- Au (Fm-3m): DFT-HSE06 volume of the unit cell (4 atoms) 70.50 Å³, volume per atom 17.62 Å³
- Cu<sub>6</sub>Sn<sub>2</sub>Sr (P4/mmm): DFT-r2SCAN cell volume V (Z = 1) 158.1 Å³
- Al<sub>2</sub>MoN<sub>2</sub>Zr<sub>3</sub> (P3m1): MACE-MPA-0 (machine-learned potential) unit cell volume 125.4 Å³, number of formula units Z 1
- GeIrMo (P4/nmm): DFT-PBEsol unit cell volume (Z = 2) 92.41 Å³
- spinel Lu<sub>2</sub>MnSe<sub>4</sub>: DFT-r2SCAN unit cell volume (Z = 8) 1483 Å³
- CaMn4O8 (R-3m): SevenNet-0 (machine-learned potential) unit cell volume (hexagonal axes, 39 atoms) 525.7 Å³
- CoCrP (Pnma): DFT-r2SCAN unit cell volume (12 atoms) 148.3 Å³, volume per atom 12.36 Å³
- Nb3Ru5Cu4 (Pmmm): DFT-r2SCAN volume of the unit cell 166.3 Å³, number of atoms in the cell 12, volume per atom 13.86 Å³
- MgNScY<sub>2</sub> (P4/mmm): r²SCAN+D3(BJ)-ATM volume of the conventional unit cell (5 atoms) 106.8 Å³
- AlInN<sub>2</sub> (Cm): PET-OMat-S (machine-learned potential) unit cell volume 210.2 Å³, number of formula units Z 4
- Co<sub>4</sub>Hf<sub>3</sub>Nb<sub>2</sub>V<sub>3</sub> (I4/mmm): DFT-r2SCAN (remark: doubtful: it relaxed to a cell whose proportions differ from the given one's by over 8%) cell volume (Z = 2) 369.8 Å³, volume per atom 15.41 Å³
- Nb<sub>3</sub>Si<sub>2</sub> (P4/mbm): DFT-HSE06 cell volume V (10 atoms) 157.0 Å³
- Al<sub>8</sub>Cu<sub>4</sub>Lu (I4/mmm): DFT-r2SCAN volume of the conventional unit cell 384.0 Å³, number of atoms in the cell 26, volume per atom 14.77 Å³
- Mn<sub>3</sub>O<sub>8</sub>V<sub>2</sub> (R-3m): r²SCAN+U volume of the conventional unit cell (hexagonal axes) 462.5 Å³, number of formula units Z 3, volume per atom 11.86 Å³
- Ag<sub>4</sub>S<sub>2</sub>SeSn<sub>2</sub>Te<sub>3</sub> (P1): PET-OMat-S (machine-learned potential) unit cell volume (12 atoms) 360.3 Å³
- Sc<sub>3</sub>Se<sub>5</sub> (C2/m): r²SCAN+rVV10 cell volume V 767.4 Å³, number of atoms in the cell 32, volume per atom 23.98 Å³
- GaInO<sub>3</sub> (Cmc2<sub>1</sub>): SevenNet-l3i5+D3(BJ) (machine-learned potential) unit cell volume (20 atoms) 256.0 Å³
- Co<sub>5</sub>Y (P6/mmm): DFT-PBEsol unit cell volume 78.80 Å³, number of formula units Z 1
- CdCsGdSe<sub>3</sub> (Cmcm): B3LYP unit cell volume 840.0 Å³, number of atoms in the cell 24, volume per atom 35.00 Å³
- Al<sub>2</sub>BiSb (Pm): PET-OMat-S (machine-learned potential) cell volume (Z = 1) 127.2 Å³, volume per atom 31.81 Å³
- N<sub>4</sub>Sc<sub>5</sub> (R-3m): DFT-r2SCAN cell volume (hexagonal axes) 349.1 Å³, number of atoms in the cell 27, volume per atom 12.93 Å³
- Mg2ZnCd3Se3Te3 (Cm): HISS unit-cell volume (Z = 2) 716.2 Å³
- hexagonal WC (P-6m2): r²SCAN+rVV10 volume of the conventional unit cell 20.72 Å³, number of atoms in the cell 2
- CaGe<sub>8</sub>Mg<sub>3</sub>O<sub>20</sub> (Pm): DFT-r2SCAN volume of the unit cell (32 atoms) 329.5 Å³
- Pd<sub>9</sub>TaTi<sub>6</sub> (Pmma): DFT-r2SCAN cell volume V (32 atoms) 497.3 Å³
- Cs2FCl (R-3m): SevenNet-0 (machine-learned potential) unit-cell volume (hexagonal axes, Z = 3) 426.6 Å³
- CaGe<sub>2</sub>Zn (P2<sub>1</sub>/m): DFT-r2SCAN cell volume V (Z = 2) 164.9 Å³
- K4LiBi11Fe12O38 (F-43m): r²SCAN+rVV10 unit cell volume 3794 Å³, number of atoms in the cell 264
- CuIr<sub>2</sub>Rh<sub>2</sub> (P-3m1): DFT-r2SCAN unit-cell volume 68.20 Å³, number of atoms in the cell 5, volume per atom 13.64 Å³
- AuFe<sub>2</sub>Pd<sub>8</sub> (C2/m): MACE-MPA-0 (machine-learned potential) unit cell volume 334.4 Å³, number of formula units Z 2, volume per atom 15.20 Å³
- CaNi<sub>8</sub>Sc<sub>3</sub> (R3m): DFT-r2SCAN cell volume V (hexagonal axes, Z = 3) 495.0 Å³
- Cu5Sn (F-43m): MS-B86bl cell volume 319.6 Å³, number of atoms in the cell 24